| crystal | symmetry | theory | result |
|---|---|---|---|
| LuFeCo | P4122 | r2SCAN meta-GGA | conventional cell volume 183.1 Å³; number of formula units Z 4 |
| tantalum titanium silicide TaTiSi4 | F222, No. 22 | SCAN+rVV10 | conventional cell volume (Z = 4) 338.0 Å³ |
| Ta5AgIn4 | P4/mmm | GGA-PBEsol | conventional cell volume 185.3 Å³; number of atoms in the cell 10 |
| 2H-SnS2 | - | PBE+D3(BJ) | conventional cell volume 67.36 Å³; number of formula units Z 1 |
| ordered Si0.5Ge0.5 | P3m1, No. 156 | DFT-LDA | conventional cell volume 167.3 Å³; number of atoms in the cell 8 |
| Ca3PCl3 perovskite | - | PET-MAD-S 1.6 (machine-learned potential) | conventional cell volume (7 atoms) 183.8 Å³; volume per atom 26.26 Å³ |
| NaNbOCl4 | C2 | BEEF-vdW | conventional cell volume 357.1 Å³; number of formula units Z 2 |
| yttrium silver telluride YAgTe2 | P-3m1, No. 164 | GGA-PBEsol | conventional cell volume (Z = 1) 109.1 Å³ |
| silver gallium bromide AgGaBr4 | C2, No. 5 | r2SCAN meta-GGA | conventional cell volume 399.9 Å³; number of atoms in the cell 12; volume per atom 33.32 Å³ |
| double perovskite Ba2CoWO6 | - | r2SCAN meta-GGA | conventional cell volume (40 atoms) 532.0 Å³; volume per atom 13.30 Å³ |
| actinium osmium hydride AcOsH5 | Cmcm, No. 63 | r2SCAN meta-GGA | conventional cell volume 302.7 Å³; number of formula units Z 4 |
| Cd3MgSSe3 | P3m1, No. 156 | GGA-PBEsol | conventional cell volume 214.4 Å³; number of formula units Z 1 |